r²SCAN gives Y3Ge6N11 [P4bm, no. 100] a maximum clamped-ion Pockels coefficient of 0.85 pm/V.